SG4 gives Rb₂AuCl in #166 a cell volume V (hexagonal axes, 12 atoms) of 468.3 Å³.